Simulation summary

PET-OMat-S (machine-learned potential) gives In4BAs3Sb2 in Cm, #8 a volume of the conventional unit cell (20 atoms) of 564.9 Å³.